DFT results

According to r2SCAN meta-GGA, Zn2Ga2O5 in R3m has a switching energy barrier ΔE (upper limit) of 133 meV per atom, an upper bound on the polar well depth of 122 meV per atom and an excess energy of the non-polar reference phase over the polar crystal of 122 meV per atom.